Simulation summary

| Formula | Symmetry | Method | Formation energy per atom [eV atom⁻¹] |
|---|---|---|---|
| CsFeIO6 | P312 | r2SCAN | -1.00 |
| L12 ScPd3 | Pm-3m | r2SCAN | -0.87 |
| BiAgSeS | P3m1 | HSE06 | -0.30 |
| BaWF<sub>6</sub> | #149 | SCAN+rVV10 | -3.00 |
| Co<sub>5</sub>RuAl<sub>6</sub> | #65 | r2SCAN | -0.57 |
| NbAl2 | I4/mmm | PBEsol | -0.12 |
| Sr<sub>2</sub>ScCrAsO<sub>3</sub> | #129 | r2SCAN | -2.58 |
| CsRbHfBr<sub>4</sub>I<sub>2</sub> | #8 | MS-PBEl | -1.60 |